Calculated properties

Sc2Pt4AlSi in Amm2 | r2SCAN meta-GGA | free-carrier plasma energy without interband screening 3.67 eV | minimum Drude plasma frequency over polarization directions 2.37 eV | energy of the lowest-lying plasmon 13.41 eV | total solar absorptance of an opaque surface 50 % | visible light transmission (VLT) through a 10 nm film 22 % | hyperbolic window width 0.00 eV
SrCo2Si in R-3m | r²SCAN with spin–orbit coupling | MAE per unit volume -0.89 MJ/m³ | magnetic anisotropy energy (MAE) -0.21 meV per magnetic atom
NbRuFeIn in F-43m | HSE12s | calculated minimum direct band gap 1.560 eV | arithmetic mean of the Voigt and Reuss shear moduli 126.7 GPa | isotropic Young's modulus in the Voigt–Reuss–Hill (VRH) scheme 317.6 GPa | C11 350.2 GPa | C12 147.2 GPa | C44 146.8 GPa
Ag6ZrF12 in R-3 | r2SCAN meta-GGA | average phonon frequency of the Ag atoms 99 cm^-1 | average phonon frequency of the Zr atoms 223 cm^-1 | average phonon frequency of the F atoms 215 cm^-1
PdBi2 in Fm-3m | r²SCAN+rVV10 | R(450 nm) 70 % | R(550 nm) 64 % | R(633 nm) 63 % | R(650 nm) 63 %
Tl4Bi2S5 in Pnma | r²SCAN+rVV10 shifted to the HSE06 gap | refractive index na at 589 nm 4.44 | index of refraction along b at a wavelength of 589 nm 4.46 | refractive index along the c axis at 589 nm 4.66
YAgMgF6 in P4_2nm, Y(Mg), in the growth environment that most promotes this defect | r²SCAN with HSE06 band edges | energy of defect formation with the Fermi level at the gap centre 2.19 eV
ScGaAl2N4 in Pm | MGGAC | hole effective mass (harmonic mean over directions) 2.856 m_e
MnSeAt in Pmmn | HSE06 hybrid DFT | calculated single-spin-channel band gap 2.54 eV
LaNi3Cu9 in C2/m | r2SCAN meta-GGA | minimum Cu–Cu interatomic distance 2.40 angstrom | shortest Ni–Cu distance 2.40 angstrom | shortest La–Cu distance 2.98 angstrom
dimolybdenum nitride in P6_3/mmc, (0001) surface | r2SCAN meta-GGA | surface energy γ 2.4 J m⁻²
Ba2Sc2Sb2S in I4/mmm | r²SCAN+rVV10 | R(450 nm) 34 % | R(550 nm) 33 % | R(633 nm) 34 % | R(650 nm) 33 %
Ag3VSe2S2 in Cmm2, at a temperature of 300 K | r²SCAN+rVV10 | wavenumber below which modes carry 50% of the heat in a polycrystal with 100 nm grains 22 cm^-1 | wavenumber below which modes carry 90% of the heat in a polycrystal with 100 nm grains 56 cm^-1
WPt6Cu in P4/mmm | r2SCAN meta-GGA | colour parameter L* 87 | colour parameter a* -1 | b* coordinate in CIELAB colour space 0.00 | C* 1
Fe4CoPt3 in I4/mmm | EAM (force field) (remark: without LO-TO splitting) | maximum zone-center phonon frequency (no LO-TO splitting) 261 cm^-1
Ti4VN5 in C2/m | r2SCAN meta-GGA | C44 184 GPa | C55 196 GPa | C66 226 GPa | C15 -9.8 GPa | C25 -22.2 GPa | C35 36.3 GPa
ML HfSe2 contacted by NbN(100) | r²SCAN+rVV10 | rigid work of separation 1.35 J m⁻² | interfacial spacing 2.72 angstrom | contact work function 3.22 eV | vacuum-level shift ΔE_vac upon sheet adsorption 1.53 eV
YIr2Sn2 in P4/nmm | r2SCAN meta-GGA | density of states at the Fermi energy including spin-orbit interaction 0.53 per eV per atom
Ta4Nb2C5 in C2/m | r2SCAN meta-GGA | incompressibility 272 GPa
CsNaTiF6 in Pbcm | r2SCAN meta-GGA | formation energy relative to the convex hull 0.0 meV per atom | E_coh per atom 4.81 eV/atom | ρ_calc 3.53 g/cm^3
CaZn3(CO3)4 in R32 | r2SCAN meta-GGA | Zn NQCC (absolute value) 3.01 MHz | highest nuclear quadrupole resonance frequency of zinc 0.880 MHz
Pd7AgGe2 in I4/mmm | r2SCAN meta-GGA | colour parameter L* 79 | colour parameter a* 2 | b* coordinate in CIELAB colour space 5 | C* 5
BaAl2O(BO3)2 in R32, F on O's site, site 3b at 0 0 0.5, in the growth that favours it most | r²SCAN with HSE06 band edges | defect formation energy of the +1 charge state for EF at the valence band edge -2.92 eV | defect formation energy of the 0 charge state for EF at the valence band edge 2.65 eV | defect formation energy of the -1 charge state for EF at the valence band edge 7.97 eV
NaAcS2 in I41/amd, at 300 K | r²SCAN+rVV10 | lattice contribution to the thermal conductivity 2.1 W/m-K | κL (isotopically pure) 2.1 W/m-K | lattice thermal conductivity including grain-boundary scattering (100 nm grains) 1.3 W/m-K | thermal diffusivity of the lattice 1.5 mm²/s | ρc_v 1.44 MJ/(m³ K) | anharmonic phonon line width in % of frequency (heat-capacity-weighted average) 6.0